DFT results

compound	symmetry	method	result
Ca5AuSi2 (calcium gold silicide)	No. 140	r²SCAN	conventional cell volume 872.3 Å³; number of atoms in the cell 32; volume per atom 27.26 Å³
BiCdO2Cl	P21/m	AM05	cell volume V (Z = 2) 199.1 Å³; volume per atom 19.91 Å³
Li2CuPdF6 (lithium copper palladium fluoride)	No. 1	r²SCAN	cell volume V (10 atoms) 110.8 Å³
Cu2AgInTiSe4	P-42m	LDA	volume of the conventional unit cell 213.0 Å³; number of atoms in the cell 9